BaAl2O(BO3)2 (R32) | DFT-r2SCAN | barium electric field gradient (Vzz): -3.80 ×10²¹ V/m² | ηQ(Ba): 0.00 | modulus of the barium nuclear quadrupole coupling e²Qq/h: 21.7 MHz | highest Ba NQR frequency: 10.8 MHz | aluminum electric field gradient (Vzz): -2.86 ×10²¹ V/m² | ηQ(Al): 0.00
CoPTe (Pca21) | DFT-r2SCAN | tellurium electric field gradient (Vzz): 19.4 ×10²¹ V/m² | ηQ(Te): 0.09
Ca2Ga3Al5 (P-4m2) | DFT-r2SCAN | calcium electric field gradient (Vzz): 0.84 ×10²¹ V/m² | ηQ(Ca): 0.30 | modulus of the calcium nuclear quadrupole coupling e²Qq/h: 0.831 MHz | highest Ca NQR frequency: 0.176 MHz
BaYAu2Sb2 (P-3m1) | r²SCAN+rVV10 | antimony electric field gradient (Vzz): -11.9 ×10²¹ V/m² | ηQ(Sb): 0.00 | modulus of the antimony nuclear quadrupole coupling e²Qq/h: 157 MHz | highest Sb NQR frequency: 47.0 MHz
Tl2SrO4 (Pnma) | DFT-r2SCAN | strontium electric field gradient (Vzz): 1.92 ×10²¹ V/m² | ηQ(Sr): 0.07 | modulus of the strontium nuclear quadrupole coupling e²Qq/h: 14.2 MHz | highest Sr NQR frequency: 2.36 MHz
Ba3InO (Pm-3m) | r²SCAN+rVV10 | barium electric field gradient (Vzz): -13.8 ×10²¹ V/m² | ηQ(Ba): 0.00 | modulus of the barium nuclear quadrupole coupling e²Qq/h: 78.9 MHz | highest Ba NQR frequency: 39.4 MHz | indium electric field gradient (Vzz): 0.00 ×10²¹ V/m² | oxygen electric field gradient (Vzz): 0.00 ×10²¹ V/m²
Sr4AlSb4 (P42/nmc) | r²SCAN+rVV10 | strontium electric field gradient (Vzz): -1.78 ×10²¹ V/m² | ηQ(Sr): 0.38 | modulus of the strontium nuclear quadrupole coupling e²Qq/h: 13.1 MHz | highest Sr NQR frequency: 2.16 MHz | aluminum electric field gradient (Vzz): 0.27 ×10²¹ V/m² | ηQ(Al): 0.00
Mn2Au5 (C2/m) | DFT-r2SCAN | manganese electric field gradient (Vzz): -1.06 ×10²¹ V/m² | ηQ(Mn): 0.59 | modulus of the manganese nuclear quadrupole coupling e²Qq/h: 8.46 MHz | highest Mn NQR frequency: 2.40 MHz
SmFeB4 (Pbam) | DFT-r2SCAN | iron electric field gradient (Vzz): 0.70 ×10²¹ V/m² | ηQ(Fe): 0.61
Nb2Ru5B2Sb (P4/mbm) | DFT-r2SCAN | niobium electric field gradient (Vzz): -8.17 ×10²¹ V/m² | ηQ(Nb): 0.86 | modulus of the niobium nuclear quadrupole coupling e²Qq/h: 63.2 MHz | highest Nb NQR frequency: 9.87 MHz | boron electric field gradient (Vzz): -0.20 ×10²¹ V/m² | ηQ(B): 0.98
Y(OH)2F (P21/m) | DFT-r2SCAN | yttrium electric field gradient (Vzz): 3.23 ×10²¹ V/m² | ηQ(Y): 0.70 | fluorine electric field gradient (Vzz): -2.93 ×10²¹ V/m² | ηQ(F): 0.47
ScTa2Pt9 (P4/mmm) | DFT-r2SCAN | scandium electric field gradient (Vzz): 0.47 ×10²¹ V/m² | ηQ(Sc): 0.00 | modulus of the scandium nuclear quadrupole coupling e²Qq/h: 2.51 MHz | highest Sc NQR frequency: 0.539 MHz | ηQ(Ta): 0.00